Task: estimate the r2SCAN with spin–orbit coupling result for orthorhombic Cs3Au2Br in #71.
Answer: spin splitting of the valence band 0.00 meV, coefficient α of the SOC-induced valence-band spin splitting 0.00 eV Å, spin splitting Δ_CB 0.00 meV and CB spin-splitting coefficient α 0.00 eV Å

Task: estimate the r2SCAN with spin–orbit coupling result for C12H9Cl3N2Sn in P-1.
Answer: spin splitting of the valence band 0.00 meV, coefficient α of the SOC-induced valence-band spin splitting 0.00 eV Å, spin splitting Δ_CB 0.00 meV and CB spin-splitting coefficient α 0.00 eV Å

Q: What does r2SCAN with spin–orbit coupling give for monoclinic C8H7Br2NO in #14?
A: The spin splitting of the valence band is 0.00 meV, the coefficient α of the SOC-induced valence-band spin splitting is 0.00 eV Å, the spin splitting Δ_CB is 0.00 meV and the CB spin-splitting coefficient α is 0.00 eV Å.

Q: What does r2SCAN with spin–orbit coupling give for monoclinic Pd(NO3)2 in #14?
A: The spin splitting of the valence band is 0.00 meV, the coefficient α of the SOC-induced valence-band spin splitting is 0.00 eV Å, the spin splitting Δ_CB is 0.00 meV and the CB spin-splitting coefficient α is 0.00 eV Å.

Task: estimate the r2SCAN with spin–orbit coupling result for orthorhombic RbSCN in #62.
Answer: spin splitting of the valence band 0.00 meV, coefficient α of the SOC-induced valence-band spin splitting 0.00 eV Å, spin splitting Δ_CB 0.00 meV and CB spin-splitting coefficient α 0.00 eV Å

Q: What does r2SCAN with spin–orbit coupling give for monoclinic C10H9BrClNO2 in #4?
A: The spin splitting of the valence band is 0.00 meV and the spin splitting Δ_CB is 0.00 meV.

Task: estimate the r2SCAN with spin–orbit coupling result for monoclinic C7H6FNO in #14.
Answer: spin splitting of the valence band 0.00 meV, coefficient α of the SOC-induced valence-band spin splitting 0.00 eV Å, spin splitting Δ_CB 0.00 meV and CB spin-splitting coefficient α 0.00 eV Å

Q: What does r2SCAN with spin–orbit coupling give for NaLiGe4O9 in Pca21?
A: The spin splitting of the valence band is 0.00 meV and the spin splitting Δ_CB is 0.00 meV.

Q: What does r2SCAN with spin–orbit coupling give for Cs4AuH3 in Pmmm?
A: The spin splitting of the valence band is 0.00 meV, the coefficient α of the SOC-induced valence-band spin splitting is 0.00 eV Å, the spin splitting Δ_CB is 0.00 meV and the CB spin-splitting coefficient α is 0.00 eV Å.

Q: What does r2SCAN with spin–orbit coupling give for KNO3 phase IV?
A: The spin splitting of the valence band is 0.00 meV, the coefficient α of the SOC-induced valence-band spin splitting is 0.00 eV Å, the spin splitting Δ_CB is 0.00 meV and the CB spin-splitting coefficient α is 0.00 eV Å.

Q: What does r2SCAN with spin–orbit coupling give for monoclinic NaTl2InCl4 in #10?
A: The spin splitting of the valence band is 0.00 meV, the coefficient α of the SOC-induced valence-band spin splitting is 0.00 eV Å, the spin splitting Δ_CB is 0.00 meV and the CB spin-splitting coefficient α is 0.00 eV Å.

Task: estimate the r2SCAN with spin–orbit coupling result for triclinic C16H12F3NO2 in #2.
Answer: spin splitting of the valence band 0.00 meV, coefficient α of the SOC-induced valence-band spin splitting 0.00 eV Å, spin splitting Δ_CB 0.00 meV and CB spin-splitting coefficient α 0.00 eV Å

Q: What does r2SCAN with spin–orbit coupling give for orthorhombic CsK2AuO2 in #62?
A: The spin splitting of the valence band is 0.00 meV, the coefficient α of the SOC-induced valence-band spin splitting is 0.00 eV Å, the spin splitting Δ_CB is 0.00 meV and the CB spin-splitting coefficient α is 0.00 eV Å.

Task: estimate the r2SCAN with spin–orbit coupling result for rhombohedral Li2ScGaCl6 in #146.
Answer: spin splitting of the valence band 1 meV and spin splitting Δ_CB 10 meV

Task: estimate the r2SCAN with spin–orbit coupling result for monoclinic CeWO5 in #15.
Answer: spin splitting of the valence band 0.00 meV, coefficient α of the SOC-induced valence-band spin splitting 0.00 eV Å, spin splitting Δ_CB 0.00 meV and CB spin-splitting coefficient α 0.00 eV Å

Task: estimate the r2SCAN with spin–orbit coupling result for monoclinic Nb2Si2O8(SO4) in #9.
Answer: spin splitting of the valence band 0.00 meV and spin splitting Δ_CB 32 meV